Simulation summary

We ran r²SCAN+rVV10 on KAuCl3 (P21/c) and found that its shortest Au–Cl bond length is 2.31 angstrom and its shortest K–Cl bond length is 3.22 angstrom.